DFT results

Within r2SCAN, tetragonal AgBiF₄ in P4/mmm is found to have a cell volume (6 atoms) of 91.05 Å³.